[HSE06] ordered Zr0.75Ti0.25Se2 [Cmmm, No. 65], uniaxial strain ε = +1.5% along [010]: lattice parameter a = 8.995 Å, unit cell dimension b = 9.167 Å, lattice parameter c = 7.497 Å, ρ_calc = 5.122 g/cm^3, average nearest-neighbor distance = 2.570 Å, minimum first-shell coordination distance d_min of Ti = 2.490 Å
[r2SCAN+rVV10] GeS(001)/Bi4Ge3O12(100): ideal work of separation (W_sep) = 0.76 J/m2, minimum interfacial distance = 1.84 Å, interfacial dipole shift = -0.40 eV
[r2SCAN+rVV10] C11H11I2N5O4 [C2/c, No. 15]: per-atom electron population of the occupied C(2p) states = 2.3, C 2p-band center vs. VBM (occupied states) = -5.61 eV, per-atom electron population of the occupied H(1s) states = 0.6, H 1s-band center vs. VBM (occupied states) = -5.44 eV, per-atom electron population of the occupied O(2p) states = 4.6, O 2p-band center vs. VBM (occupied states) = -3.40 eV
[r2SCAN+rVV10] ZrSe2 [P63/mmc, No. 194]: E_hull = 86 meV per atom, energy of cohesion = 5.28 eV/atom, ρ_calc = 5.43 g/cm^3; vs measured: ZrSe2 (P-3m1): cohesive energy = 5.09 eV per atom (heats of formation); ZrSe2 (hexagonal, P-3m1): density = 5.48 g/cm³
[r2SCAN+D4] Mg2CdZn3Se6 [P3m1, No. 156]: calculated electronic band gap = 1.83 eV
[r2SCAN+rVV10] C22H20Br2N4O6S2 [P-1, No. 2]: calculated minimum direct band gap = 2.59 eV
[r2SCAN] quartz-type BAsO4 [P3121]: elastic tensor component C11 = 144 GPa, elastic tensor component C12 = 44.2 GPa, elastic tensor component C13 = 50.4 GPa, elastic tensor component C33 = 226 GPa, elastic tensor component C44 = 83.1 GPa, elastic tensor component C14 = -1.7 GPa
[r2SCAN] MnFe4Ga (10-12) [P-3m1, No. 164]: electron work function = 3.97 eV
[HSE06 + spin-orbit coupling] BaSb2B2O7 [R32, No. 155], hole transport: maximum PF/τ at 300 K = 4.3 ×10¹⁰ W/(m K² s), maximum PF/τ at 600 K = 10 ×10¹⁰ W/(m K² s), maximum PF/τ at 900 K = 15 ×10¹⁰ W/(m K² s)
[rev-vdW-DF2] SnGeS3 [Pnma, No. 62]: ρ_calc = 4.18 g/cm^3, E_compound − E_competing phases = 47 meV per atom; vs measured: SnGeS3 (monoclinic, P21/c): density = 3.879 g/cm³ (calculated from X-ray cell)
[r2SCAN] Co2In3 [C2/m, No. 12]: elastic tensor component C46 = -1.5 GPa
[MS-PBEl] Sr2Ca2Sb2S [I4/mmm, No. 139]: volume per atom = 34.1 Å³/atom